crystal	symmetry	functional	result
Au3Mg2Sb	P-3m1, #164	r²SCAN+SOC	conventional cell volume 116.0 Å³; number of atoms in the cell 6; volume per atom 19.33 Å³
Y3Se2S	Immm	DFT (r2SCAN)	conventional cell volume (12 atoms) 275.8 Å³
Np	P4/nmm	DFT (r2SCAN)	volume of the conventional unit cell (4 atoms) 72.59 Å³
BiC6Ga3Hf10Tl	P3m1, #156	DFT (r2SCAN)	conventional cell volume 351.1 Å³; number of atoms in the cell 21
Al4Rh3Ru	Im-3m, #229	PET-MAD-S 1.6 (machine-learned potential)	cell volume (Z = 2) 212.2 Å³
CHfNTi	P-6m2, #187	DFT-PBEsol	unit cell volume 86.16 Å³; number of atoms in the cell 8; volume per atom 10.77 Å³
IrRh2Sn	I4/mmm, #139	DFT (r2SCAN)	volume of the conventional unit cell (8 atoms) 121.8 Å³; volume per atom 15.22 Å³
B2Be2CMg	I4/mmm, #139	DFT (r2SCAN)	unit cell volume 111.6 Å³; number of formula units Z 2; volume per atom 9.300 Å³
AlCu2OSe3Tl	P1, #1	DFT (LDA)	volume of the conventional unit cell 156.6 Å³; number of formula units Z 1
CsSbO2	C2/c	hybrid DFT (HSE06)	unit cell volume 396.2 Å³; number of atoms in the cell 16; volume per atom 24.76 Å³
HgLi2SnTe4	I-42m, #121	r²SCAN+rVV10	volume of the conventional unit cell 517.6 Å³; number of formula units Z 2
Au2CuPd5	I4/mmm, #139	HSE12	unit cell volume 244.3 Å³; number of formula units Z 2; volume per atom 15.27 Å³
NbW3Se4Te4	P3m1	r²SCAN+rVV10	cell volume 281.9 Å³; number of atoms in the cell 12
HgCdSeTe	P-4m2	DFT (r2SCAN)	volume of the unit cell 258.0 Å³; number of formula units Z 2
beta-SrSi2	I41/amd	DFT-PBEsol	unit cell volume (12 atoms) 266.1 Å³; volume per atom 22.18 Å³
GaTe	I4/mcm, #140	PET-MAD-S 1.6 (machine-learned potential)	cell volume V 463.4 Å³; number of formula units Z 8
BaNbO6SrTi	P4mm, #99	SevenNet-0 (machine-learned potential)	cell volume V (10 atoms) 134.1 Å³
Hf2SSb	R3m, #160	HSE12s+SOC	volume of the unit cell (hexagonal axes) 240.5 Å³; number of formula units Z 3
CdMg2Pb	Pmm2, #25	DFT-PBE	conventional cell volume (Z = 1) 97.26 Å³; volume per atom 24.32 Å³
Mn2W7	P-3m1	DFT-PBEsol	unit-cell volume (Z = 1) 132.6 Å³
A15 GaV3	-	SevenNet-0 (machine-learned potential)	unit cell volume (Z = 2) 109.8 Å³
N2OSmTa	P2_12_12_1, #19	DFT-PBE	cell volume V (Z = 4) 259.0 Å³
MgGa2S2Te2	C2	r²SCAN+rVV10	cell volume V (Z = 2) 374.3 Å³
GaLiSe2	Pmn2_1, #31	DFT-PBE	unit cell volume 195.8 Å³; number of formula units Z 2